Cr2PdPt5 in Pbam / r2SCAN / field gradient Vzz (Pd): -3.16 ×10²¹ V/m² / field gradient's asymmetry (Pd): 0.25 / quadrupole coupling size (Pd): 50.5 MHz / highest NQR line (Pd): 15.0 MHz
La2NiRuB2N2 in P-4m2 / r2SCAN / field gradient Vzz (B): -1.23 ×10²¹ V/m² / field gradient's asymmetry (B): 0.54 / quadrupole coupling size (B): 1.20 MHz / highest NQR line (B): 0.631 MHz / field gradient Vzz (N): 0.43 ×10²¹ V/m² / field gradient's asymmetry (N): 0.63
Ba2NiAs2 in C2/m / r2SCAN+rVV10 / field gradient Vzz (Ni): 2.02 ×10²¹ V/m² / field gradient's asymmetry (Ni): 0.09 / quadrupole coupling size (Ni): 7.90 MHz / highest NQR line (Ni): 3.95 MHz
Fe4CoRhSi2 in P-4m2 / r2SCAN / field gradient Vzz (Co): -0.20 ×10²¹ V/m² / field gradient's asymmetry (Co): 0.00 / quadrupole coupling size (Co): 2.02 MHz / highest NQR line (Co): 0.433 MHz / field gradient Vzz (Rh): 0.20 ×10²¹ V/m² / field gradient's asymmetry (Rh): 0.00
Y4SnBi3 in Pm-3m / r2SCAN+rVV10 / field gradient Vzz (Sn): 0.00 ×10²¹ V/m² / field gradient Vzz (Bi): -3.80 ×10²¹ V/m² / field gradient's asymmetry (Bi): 0.00 / quadrupole coupling size (Bi): 38.7 MHz / highest NQR line (Bi): 6.46 MHz
K4BeF6 in Cc / r2SCAN / field gradient Vzz (Be): -0.027 ×10²¹ V/m² / field gradient's asymmetry (Be): 0.18 / quadrupole coupling size (Be): 0.034 MHz / highest NQR line (Be): 0.017 MHz
C30H28N2O4S4 in P-1 / r2SCAN+rVV10 / field gradient Vzz (N): -7.44 ×10²¹ V/m² / field gradient's asymmetry (N): 0.05 / quadrupole coupling size (N): 3.68 MHz / highest NQR line (N): 2.80 MHz
CsLa(CO3)2 in C2/c / r2SCAN / field gradient Vzz (Cs): 3.06 ×10²¹ V/m² / field gradient's asymmetry (Cs): 0.99 / quadrupole coupling size (Cs): 0.253 MHz / highest NQR line (Cs): 0.049 MHz / field gradient Vzz (La): -9.42 ×10²¹ V/m² / field gradient's asymmetry (La): 0.72
CaAg8Zn4 in I4/mmm / r2SCAN / field gradient Vzz (Zn): -2.49 ×10²¹ V/m² / field gradient's asymmetry (Zn): 0.61 / quadrupole coupling size (Zn): 7.35 MHz / highest NQR line (Zn): 2.07 MHz
silicon monoarsenide (SiAs) in R-3m / r2SCAN+rVV10 / field gradient Vzz (Si): -2.04 ×10²¹ V/m² / field gradient's asymmetry (Si): 0.00 / field gradient Vzz (As): -9.75 ×10²¹ V/m² / field gradient's asymmetry (As): 0.00 / quadrupole coupling size (As): 73.3 MHz / highest NQR line (As): 36.7 MHz
Nb3Ni3C in Fd-3m / r2SCAN / field gradient Vzz (Nb): -11.0 ×10²¹ V/m² / field gradient's asymmetry (Nb): 0.21 / quadrupole coupling size (Nb): 84.9 MHz / highest NQR line (Nb): 14.1 MHz / field gradient Vzz (C): -0.17 ×10²¹ V/m² / field gradient's asymmetry (C): 0.00
NaZnSbS3 in P2_1/m / r2SCAN+rVV10 / field gradient Vzz (Na): 0.95 ×10²¹ V/m² / field gradient's asymmetry (Na): 0.24 / quadrupole coupling size (Na): 2.39 MHz / highest NQR line (Na): 1.21 MHz / field gradient Vzz (Zn): -2.36 ×10²¹ V/m² / field gradient's asymmetry (Zn): 0.17
dysprosium orthogallate (DyGaO3) in Pnma / r2SCAN / field gradient Vzz (Ga): 1.86 ×10²¹ V/m² / field gradient's asymmetry (Ga): 0.44 / quadrupole coupling size (Ga): 7.67 MHz / highest NQR line (Ga): 3.96 MHz
FrLi2As in Pmmn / r2SCAN+rVV10 / field gradient Vzz (As): 5.63 ×10²¹ V/m² / field gradient's asymmetry (As): 0.48 / quadrupole coupling size (As): 42.3 MHz / highest NQR line (As): 22.0 MHz
La2YAg6 in P6/mmm / r2SCAN / field gradient Vzz (Ag): 10.7 ×10²¹ V/m² / field gradient's asymmetry (Ag): 0.39
YSc2In in Immm / r2SCAN / field gradient Vzz (In): -2.82 ×10²¹ V/m² / field gradient's asymmetry (In): 0.60 / quadrupole coupling size (In): 52.6 MHz / highest NQR line (In): 8.50 MHz